{"formula": "Sr3Ni4Zn2", "sg": "C2/m", "xc": "r²SCAN", "ρλ along the worst axis [×10⁻¹⁶ Ω m²]": 30.4}
{"formula": "ZrRh4In3", "sg": "I4/mmm", "xc": "r²SCAN", "DOS(EF) [per eV per atom]": 0.41}
{"formula": "NaS2", "sg": "I-42d, #122", "case": "Br_{S}, on the 16e position, fractional coordinates 0.03, 0.25, 0.3", "xc": "HSE", "(+/0) donor level above the valence band [eV]": 0.35, "(+/0) donor level below the conduction band [eV]": 2.74, "(0/-) acceptor level above the valence band [eV]": 1.37, "(0/-) acceptor level below the conduction band [eV]": 1.72}
{"formula": "Mo2BeB", "sg": "Amm2", "case": "element: Mo", "xc": "r2SCAN, harmonic", "softest optical mode frequency at the Γ point (r2SCAN, negative for an unstable mode) [cm⁻¹]": 210, "highest Γ-point phonon frequency without LO-TO splitting (r2SCAN) [cm⁻¹]": 748, "lowest cell-doubling phonon frequency (r2SCAN, negative if imaginary) [cm⁻¹]": 148, "r2SCAN most negative phonon frequency (0 if no imaginary modes) [cm⁻¹]": 0, "highest r2SCAN phonon frequency [cm⁻¹]": 772, "r2SCAN phonon frequency averaged over all modes [cm⁻¹]": 404}